Simulation summary

monoclinic hafnium oxide, Ca_{Hf}–Cu_{i} complex by HSE06 (remark: shallow levels aren't counted) -> highest stable charge state q_max 2 e, lower limit of the stable charge-state range -3 e
alpha-alumina (R-3c, no. 167), La_{Al}–V_{Al} complex by HSE06 (remark: La_Al–v_Al(+2) can rearrange into a lower defect; the host may rearrange around La_Al–v_Al(+2); La_Al–v_Al can rearrange into a lower defect; shallow levels aren't counted) -> highest stable charge state q_max 2 e
gallium phosphide (GaP), Si_{Ga}–V_{Ga} complex by HSE06 (remark: Si_Ga–v_Ga can rearrange into a lower defect; shallow levels aren't counted) -> highest stable charge state q_max 1 e, lower limit of the stable charge-state range -2 e
diamond cubic Si (Fd-3m), Sb on Si's site next to interstitial Cl by HSE06 (remark: Sb_Si–Cl_i(+2) is lower with its parts further apart; shallow levels aren't counted) -> highest stable charge state q_max 2 e